r2SCAN meta-GGA gives Zr2SeS2 (space group C2/c, no. 15) a NN Zr–S separation of 2.55 angstrom and a NN Zr–Se separation of 2.71 angstrom.

r2SCAN meta-GGA gives La2Cu2P3 (space group C2/m) a R(450 nm) of 42 %, a R(550 nm) of 44 %, a R(633 nm) of 41 % and a R(650 nm) of 42 %.

r2SCAN meta-GGA gives Ag3BiO4 (space group P6_3/mmc, no. 194) an E_f of -0.37 eV atom⁻¹.

r2SCAN and r2SCAN+rVV10 predicts that AgIn5Te8 (space group P-42m, no. 111) (remark: signs depend on the cell's orientation) has an electro-optic tensor element r41 of 7.22 pm/V and an electro-optic tensor element r63 of 6.75 pm/V.

r2SCAN+rVV10 with HSE06 band edges predicts that a Ba vacancy defect in Ba2MgBi2 (space group Cmc2_1, no. 36) (Wyck. 4a, frac. coords. 0 0.03 0, most defect-favoring growth limit) (remark: further charges may be stable) has a formation energy (charge -2, Fermi level at VBM) of 2.63 eV.

r2SCAN+rVV10 gives La4P2TeS (space group P2/m) a shear modulus μ of 41.5 GPa, an E-modulus of 105 GPa, a transverse contraction ratio of 0.26, a calculated density of 5.65 g cm⁻³, a bulk modulus of elasticity of 74.3 GPa and an elastic anisotropy (universal index) of 1.5.

DFT-LDA predicts that ZrCu4Ga (space group F-43m) has an atomic volume of 13.1 Å3/atom.

HSE06 hybrid DFT predicts that Li3Ni4FeO8 (space group P-1) has a calculated energy band gap of 1.59 eV.

r2SCAN meta-GGA predicts that cubic BaBiO3 (space group Fm-3m) has a calculated energy band gap of 0.00 eV.

r2SCAN meta-GGA predicts that Li2UTi2Se6 (space group C2/m, no. 12) has a U 6d electron count per atom (filled states) of 2.5, a U 5f electron count per atom (filled states) of 2.9, an occupied U 5f band center relative to the Fermi level of -1.02 eV, a Ti 3d electron count per atom (filled states) of 2.7, an occupied Ti 3d band center relative to the Fermi level of -2.56 eV and a Se 4p electron count per atom (filled states) of 4.7.

r2SCAN+rVV10 shifted to the HSE06 gap predicts that Na2CaRuCl8 (space group P2/m, no. 10) has an index of refraction for b-polarized light (589 nm) of 2.03, a refractive index at 589 nm at 15° to the c axis of 2.08 and a refractive index for 589 nm light polarised at an angle of 16° to the a-axis of 2.84.

HSEsol gives Na2CuNbS4 (space group I-42m, no. 121) (remark: doubtful) a me* of 0.81 mₑ.